Calculated properties

Within DFT (r2SCAN), the (011) surface plane of GdCu11AlNb3O16 (P1, no. 1) (remark: may be polar) is found to have a specific surface energy of 0.57 J/m2.
Within DFT (r2SCAN), Li2CaMgCl6 (R3) is found to have an electron effective mass m* of 1.50 mₑ.
Within r2SCAN with HSE06 band edges, a crystalline Ru3Pt/Al2O3 gate stack, with 7 O/nm² at the interface (remark: a learned potential made the glass; doubtful) is found to have a Schottky barrier to the valence band of 2.117 eV.
NbCrPt5 (C2/m, no. 12) was studied in DFT (r2SCAN), where its density equals 17.32 g/cc, its energy relative to the most stable decomposition products equals 54 meV per atom, its cohesive energy Ec equals 6.01 eV atom⁻¹ and its Fermi-level density of states equals 0.60 per eV per atom.
Ca2NiPtO6 (C2/m, no. 12) was studied in r2SCAN+U, where its Ni quadrupolar coupling constant CQ (absolute value) equals 3.68 MHz and its maximum nickel nuclear quadrupole resonance (NQR) frequency equals 1.87 MHz.
Ba2Sr3Bi3 (P63/mcm) was studied in r2SCAN+rVV10, where its Vzz(Ba) equals 5.76 ×10²¹ V/m², its Ba-site field-gradient asymmetry parameter equals 0.00, its Ba quadrupolar coupling constant CQ (absolute value) equals 32.9 MHz, its maximum barium nuclear quadrupole resonance (NQR) frequency equals 16.4 MHz, its Vzz(Sr) equals -5.56 ×10²¹ V/m² and its Sr-site field-gradient asymmetry parameter equals 0.45.
Within DFT (r2SCAN), AgCrHfS4 (P2/m, no. 10) is found to have a hole effective mass at 12° from [101] of 0.27 mₑ, a hole effective mass at 10° from [10−1] of 0.83 mₑ and a mh* along b of 1.6 mₑ.
elemental silicon (Si) (Ia-3, no. 206) (at 2 GPa) was studied in WC (remark: without LO-TO splitting), where its highest Γ-point phonon frequency equals 479 1/cm. Experimentally, Si (diamond, Fd-3m) at ambient pressure has a highest zone-centre phonon of 519.5 cm⁻¹ (Raman).
Within HISS, Pb3Zn2S4Te (R3m, no. 160) (remark: doubtful: the gap is so narrow that the bands may be crossed or inverted) is found to have a computed minimum direct band gap of 0.893 eV.
CdZn3S4 (R3m, no. 160) was studied in PBEsol+U, where its atomic volume equals 20.7 Å3/atom.
Within hybrid DFT (HSE06), Cs3HoY2S6 (C2/m) (remark: 4f levels left out) is found to have a computed band gap Eg of 3.04 eV.
FeTaO4 (P2/c) (at 300 K) was studied in r2SCAN+U, where its 50% quantile of the κL-weighted phonon frequency distribution equals 68 1/cm and its 90% quantile of the κL-weighted phonon frequency distribution equals 253 1/cm.